Crystal & Space group & Theory & Remark & Relative energy vs. I-42m ordering [meV/atom] \\
\hline
LiCuAg₂Cl₄ & Amm2 & DFT-r2SCAN & doubtful: this method may have relaxed the cell to another structure than the given one & -1.039 \\